TlNdS<sub>2</sub> (No. 166) by r2SCAN+rVV10 → vibrational entropy (50 K) 32.4 J/(mol K), vibrational entropy (100 K) 70.8 J/(mol K), vibrational entropy (200 K) 127.2 J/(mol K), vibrational entropy (298 K) 164.0 J/(mol K), vibrational entropy (600 K) 232.0 J/(mol K), vibrational entropy (1000 K) 282.4 J/(mol K)
ZnIn2SnSb4 (I-42m) by r2SCAN+rVV10 → vibrational entropy (50 K) 63.2 J/(mol K), vibrational entropy (100 K) 146.4 J/(mol K), vibrational entropy (200 K) 264.8 J/(mol K), vibrational entropy (298 K) 340.0 J/(mol K), vibrational entropy (600 K) 476.8 J/(mol K), vibrational entropy (1000 K) 578.4 J/(mol K)
Ti<sub>2</sub>O(PO<sub>4</sub>)<sub>2</sub> (No. 2) by r2SCAN meta-GGA → vibrational entropy (50 K) 16 J/(mol K), vibrational entropy (100 K) 51 J/(mol K), vibrational entropy (200 K) 134 J/(mol K), vibrational entropy (298 K) 207 J/(mol K), vibrational entropy (600 K) 380 J/(mol K), vibrational entropy (1000 K) 530 J/(mol K)
Bi<sub>2</sub>ZnCoO<sub>6</sub> (No. 146) by r2SCAN+U → vibrational entropy (50 K) 21 J/(mol K), vibrational entropy (100 K) 65 J/(mol K), vibrational entropy (200 K) 154 J/(mol K), vibrational entropy (298 K) 228 J/(mol K), vibrational entropy (600 K) 384 J/(mol K), vibrational entropy (1000 K) 507 J/(mol K)
GdS2 (P21/c) by r2SCAN meta-GGA → vibrational entropy (50 K) 9.3 J/(mol K), vibrational entropy (100 K) 30.0 J/(mol K), vibrational entropy (200 K) 66.9 J/(mol K), vibrational entropy (298 K) 93.3 J/(mol K), vibrational entropy (600 K) 143.4 J/(mol K), vibrational entropy (1000 K) 180.9 J/(mol K)
LaGaIrO<sub>6</sub> (No. 163) by r2SCAN meta-GGA → vibrational entropy (50 K) 18.0 J/(mol K), vibrational entropy (100 K) 54.0 J/(mol K), vibrational entropy (200 K) 126.9 J/(mol K), vibrational entropy (298 K) 189.0 J/(mol K), vibrational entropy (600 K) 324.0 J/(mol K), vibrational entropy (1000 K) 433.8 J/(mol K)
BaAlF<sub>6</sub> (No. 166) by r2SCAN meta-GGA → vibrational entropy (50 K) 24.8 J/(mol K), vibrational entropy (100 K) 73.6 J/(mol K), vibrational entropy (200 K) 158.4 J/(mol K), vibrational entropy (298 K) 222.4 J/(mol K), vibrational entropy (600 K) 350.4 J/(mol K), vibrational entropy (1000 K) 449.6 J/(mol K)
AuInSe<sub>2</sub> (No. 121) by r2SCAN+rVV10 → vibrational entropy (50 K) 38.8 J/(mol K), vibrational entropy (100 K) 80.8 J/(mol K), vibrational entropy (200 K) 138.8 J/(mol K), vibrational entropy (298 K) 176.4 J/(mol K), vibrational entropy (600 K) 244.8 J/(mol K), vibrational entropy (1000 K) 295.6 J/(mol K)
alpha-titanium silicocarbide (Ti3SiC2) by r2SCAN meta-GGA → vibrational entropy (50 K) 2.4 J/(mol K), vibrational entropy (100 K) 16.2 J/(mol K), vibrational entropy (200 K) 57.6 J/(mol K), vibrational entropy (298 K) 96.6 J/(mol K), vibrational entropy (600 K) 184.2 J/(mol K), vibrational entropy (1000 K) 256.8 J/(mol K)
CaGa<sub>2</sub>Sb<sub>2</sub>O<sub>7</sub> (No. 155) by r2SCAN meta-GGA → vibrational entropy (50 K) 34 J/(mol K), vibrational entropy (100 K) 92 J/(mol K), vibrational entropy (200 K) 199 J/(mol K), vibrational entropy (298 K) 284 J/(mol K), vibrational entropy (600 K) 464 J/(mol K), vibrational entropy (1000 K) 611 J/(mol K)
SrV<sub>3</sub>O<sub>7</sub> (No. 62) by r2SCAN+U → vibrational entropy (50 K) 15 J/(mol K), vibrational entropy (100 K) 54 J/(mol K), vibrational entropy (200 K) 139 J/(mol K), vibrational entropy (298 K) 210 J/(mol K), vibrational entropy (600 K) 371 J/(mol K), vibrational entropy (1000 K) 502 J/(mol K)
CuGaTeSe (No. 160) by r2SCAN+rVV10 → vibrational entropy (50 K) 24.8 J/(mol K), vibrational entropy (100 K) 63.2 J/(mol K), vibrational entropy (200 K) 120.4 J/(mol K), vibrational entropy (298 K) 157.6 J/(mol K), vibrational entropy (600 K) 226.0 J/(mol K), vibrational entropy (1000 K) 276.4 J/(mol K)
PrNiIn (No. 189) by r2SCAN meta-GGA → vibrational entropy (50 K) 19.2 J/(mol K), vibrational entropy (100 K) 54.0 J/(mol K), vibrational entropy (200 K) 100.2 J/(mol K), vibrational entropy (298 K) 129.0 J/(mol K), vibrational entropy (600 K) 180.6 J/(mol K), vibrational entropy (1000 K) 218.7 J/(mol K)
pyrite-type stannic oxide (SnO2) by r2SCAN meta-GGA → vibrational entropy (50 K) 2.4 J/(mol K), vibrational entropy (100 K) 11.4 J/(mol K), vibrational entropy (200 K) 33.0 J/(mol K), vibrational entropy (298 K) 52.5 J/(mol K), vibrational entropy (600 K) 96.9 J/(mol K), vibrational entropy (1000 K) 132.9 J/(mol K) [measured: SnO2 (tetragonal, P42/mnm): standard entropy = 49 J/(mol K) (298.15 K)]
Ba<sub>2</sub>LaWO<sub>6</sub> (No. 12) by r2SCAN+U → vibrational entropy (50 K) 33 J/(mol K), vibrational entropy (100 K) 95 J/(mol K), vibrational entropy (200 K) 202 J/(mol K), vibrational entropy (298 K) 281 J/(mol K), vibrational entropy (600 K) 440 J/(mol K), vibrational entropy (1000 K) 563 J/(mol K)
Tl<sub>2</sub>Au<sub>2</sub>P<sub>2</sub>Se<sub>6</sub> (No. 12) by r2SCAN+rVV10 → vibrational entropy (50 K) 144 J/(mol K), vibrational entropy (100 K) 272 J/(mol K), vibrational entropy (200 K) 437 J/(mol K), vibrational entropy (298 K) 545 J/(mol K), vibrational entropy (600 K) 746 J/(mol K), vibrational entropy (1000 K) 898 J/(mol K)
Sr<sub>3</sub>Mg<sub>2</sub>Cu<sub>2</sub>As<sub>4</sub> (No. 164) by r2SCAN meta-GGA → vibrational entropy (50 K) 40 J/(mol K), vibrational entropy (100 K) 136 J/(mol K), vibrational entropy (200 K) 289 J/(mol K), vibrational entropy (298 K) 390 J/(mol K), vibrational entropy (600 K) 576 J/(mol K), vibrational entropy (1000 K) 716 J/(mol K)
monoclinic Nb<sub>6</sub>C<sub>5</sub> (No. 12) by r2SCAN meta-GGA → vibrational entropy (50 K) 6 J/(mol K), vibrational entropy (100 K) 38 J/(mol K), vibrational entropy (200 K) 120 J/(mol K), vibrational entropy (298 K) 191 J/(mol K), vibrational entropy (600 K) 353 J/(mol K), vibrational entropy (1000 K) 486 J/(mol K)
SrGaAlS<sub>4</sub> (No. 125) by r2SCAN meta-GGA → vibrational entropy (50 K) 20.3 J/(mol K), vibrational entropy (100 K) 63.7 J/(mol K), vibrational entropy (200 K) 141.4 J/(mol K), vibrational entropy (298 K) 199.5 J/(mol K), vibrational entropy (600 K) 313.6 J/(mol K), vibrational entropy (1000 K) 401.1 J/(mol K)
Sc<sub>2</sub>CuAl<sub>3</sub> (No. 166) by r2SCAN meta-GGA → vibrational entropy (50 K) 7.2 J/(mol K), vibrational entropy (100 K) 39.0 J/(mol K), vibrational entropy (200 K) 107.4 J/(mol K), vibrational entropy (298 K) 159.0 J/(mol K), vibrational entropy (600 K) 258.0 J/(mol K), vibrational entropy (1000 K) 333.0 J/(mol K)
BaCo(SO<sub>4</sub>)<sub>2</sub> (No. 2) by r2SCAN+U → vibrational entropy (50 K) 26 J/(mol K), vibrational entropy (100 K) 78 J/(mol K), vibrational entropy (200 K) 168 J/(mol K), vibrational entropy (298 K) 240 J/(mol K), vibrational entropy (600 K) 401 J/(mol K), vibrational entropy (1000 K) 539 J/(mol K)
K<sub>2</sub>Zn(SeO<sub>3</sub>)<sub>2</sub> (No. 166) by r2SCAN meta-GGA → vibrational entropy (50 K) 28 J/(mol K), vibrational entropy (100 K) 92 J/(mol K), vibrational entropy (200 K) 202 J/(mol K), vibrational entropy (298 K) 285 J/(mol K), vibrational entropy (600 K) 454 J/(mol K), vibrational entropy (1000 K) 588 J/(mol K)
Na2Si2S5 (Cmcm) by r2SCAN meta-GGA → vibrational entropy (50 K) 35.1 J/(mol K), vibrational entropy (100 K) 94.5 J/(mol K), vibrational entropy (200 K) 192.6 J/(mol K), vibrational entropy (298 K) 264.6 J/(mol K), vibrational entropy (600 K) 408.6 J/(mol K), vibrational entropy (1000 K) 520.2 J/(mol K)
chalcopyrite cadmium germanium phosphide (CdGeP2) (No. 122) by r2SCAN meta-GGA → vibrational entropy (50 K) 15.2 J/(mol K), vibrational entropy (100 K) 40.8 J/(mol K), vibrational entropy (200 K) 86.0 J/(mol K), vibrational entropy (298 K) 119.2 J/(mol K), vibrational entropy (600 K) 184.8 J/(mol K), vibrational entropy (1000 K) 234.8 J/(mol K) [measured: standard entropy = 135.6 J/(mol K)]